NaHSe (space group Pmn21)
functional: r2SCAN
magnetic moment: 0.00 μB/atom

RbOCN (space group Pnma)
functional: r2SCAN
calculated least direct gap: 4.78 eV

GaSe₃S₃Cl₃ (space group C2/m, No. 12)
functional: r²SCAN+D4
magnetic moment: 0.00 μB/atom

Ca2ZrBr6 (space group P21/m)
functional: r²SCAN+rVV10
remark: the magnetic order is undecided
largest atomic moment: 0.21 μB
magnetisation: 0.00 T
lead of parallel spins over the best other order: -1 meV per magnetic atom

tetragonal WSi₂
functional: r2SCAN
magnetic moment: 0.00 μB/atom

Eu₄As₂O (space group I4/mmm, No. 139)
functional: r²SCAN+rVV10
shear modulus: 36.2 GPa
Young's modulus: 90 GPa

NSF (space group P1, No. 1)
functional: r²SCAN+D4
magnetic moment: 0.00 μB/atom

Ag₂MgCe (space group Fm3̄m, No. 225)
functional: PBE
density: 6.87 g/cm³
energy above competing phases: 18 meV/atom
cohesive energy: 2.92 eV/atom
states at Fermi level: 2.22 per eV per atom

K₃PO₄ (space group Pmmn, No. 59)
functional: r2SCAN
formation energy: -2.37 eV/atom
experiment: K3PO4 (Pnma): formation enthalpy = -1950.2 kJ/mol (298.15 K)

WYLa₂N₅ (space group Fmmm, No. 69)
functional: r²SCAN+rVV10
density: 7.68 g/cm³
energy above competing phases: 69 meV/atom
cohesive energy: 6.53 eV/atom

HeCs2SiF6 (space group Immm)
functional: r²SCAN0
calculated band gap: 10.26 eV

GaPd₂ (space group Pnma, No. 62)
functional: r²SCAN+rVV10
density: 10.85 g/cm³
energy above competing phases: -35 meV/atom
cohesive energy: 4.63 eV/atom
states at Fermi level: 0.40 per eV per atom

NdThOs3Si3 (space group Pmmn)
functional: r2SCAN
formation energy: -0.64 eV/atom

InNb₃ (space group Pm3̄n, No. 223)
functional: r2SCAN
density: 8.75 g/cm³
cohesive energy: 5.48 eV/atom
states at Fermi level: 1.62 per eV per atom

Sn₄InBa (space group P6/mmm, No. 191)
functional: r2SCAN
share of sunlight that a flat surface absorbs: 28 %
plasmonic quality −ε1/ε2 at 250 nm: 0.87
reflectance at 250 nm: 60 %
transmittance of daylight through a film 10 nm thick: 21 %

ScErOS₂ (space group P4/nmm, No. 129)
functional: r2SCAN
remark: 4f moments left out
magnetic moment: 0.00 μB/atom